According to GGA-PBEsol, BaSO₃ (space group No. 62) has a cell volume V (20 atoms) of 322.3 Å³. At the HSEsol level, RbPbSb (space group P63mc) shows a cell volume V of 235.3 Å³ and a number of atoms in the cell of 6. At the r²SCAN level, Zr₄AgAu₃Zn₈ (space group No. 44) shows a cell volume V of 541.9 Å³ and a number of formula units Z of 2. According to HSE06+D3, MgAl₂S₄ (space group No. 166) has a cell volume V (hexagonal axes, Z = 3) of 414.3 Å³ and a volume per atom of 19.73 Å³. According to PET-OMat-S (machine-learned potential), Co₂Pd₂Ni₃ (space group No. 44) has a cell volume V (14 atoms) of 170.8 Å³. According to r2SCAN+rVV10, YNi2Be2 (space group I4/mmm) has a cell volume V of 131.8 Å³, a number of atoms in the cell of 10 and a volume per atom of 13.18 Å³. At the HSE level, Y₃BiS₆ (space group No. 11) shows a cell volume V (Z = 2) of 477.4 Å³. According to r²SCAN, ZrPdSi (space group P21/m) has a cell volume V (18 atoms) of 295.7 Å³ and a volume per atom of 16.43 Å³. According to optB88-vdW, MgZn₃SSe₃ (space group No. 156) has a cell volume V of 189.8 Å³ and a number of formula units Z of 1. According to r2SCAN+U, Y2Mo2O7 (space group I41/a) has a cell volume V of 546.0 Å³ and a number of formula units Z of 4. At the OFR2 level, CoNi₂ (space group No. 71) shows a cell volume V of 62.46 Å³ and a number of formula units Z of 2. According to SCAN, L21 Ru₂HfSn has a cell volume V (Z = 4) of 258.9 Å³. According to HSE06+D3, C₁₀H₁₄O₄Pt (space group No. 2) has a cell volume V (29 atoms) of 271.1 Å³. At the r²SCAN level, AgAu₃In₈ (space group No. 89) shows a cell volume V of 266.8 Å³ and a number of atoms in the cell of 12. At the GGA-PBEsol level, TaW₂N₃ (space group No. 38) shows a cell volume V of 123.3 Å³ and a number of atoms in the cell of 12. According to r2SCAN+D4, CuAlCl₄ (space group No. 112) has a cell volume V of 285.1 Å³, a number of formula units Z of 2 and a volume per atom of 23.76 Å³. At the r2SCAN+rVV10 level, La₂PdAgSb₄ (space group No. 115) shows a cell volume V (Z = 1) of 206.6 Å³. According to GGA-PBEsol, Zn₆Te₃S₂Se (space group No. 115) has a cell volume V (12 atoms) of 286.8 Å³ and a volume per atom of 23.90 Å³. According to r2SCAN+rVV10, Pd2S (space group Pbam) has a cell volume V (Z = 4) of 196.4 Å³ and a volume per atom of 16.37 Å³. At the r²SCAN level, HfZrN₂ (space group No. 187) shows a cell volume V of 47.34 Å³, a number of formula units Z of 1 and a volume per atom of 11.83 Å³. At the GGA-PBE level, La₂Pd₂Bi (space group No. 127) shows a cell volume V (10 atoms) of 260.6 Å³. At the r²SCAN level, NbW₄ (space group No. 12) shows a cell volume V of 162.4 Å³ and a number of formula units Z of 2. At the PET-OMat-S (machine-learned potential) level, Y₃Ru₄Sb (space group No. 12) shows a cell volume V (16 atoms) of 300.6 Å³. At the GGA-PBEsol level, D023 Pd₃In shows a cell volume V (Z = 4) of 250.2 Å³.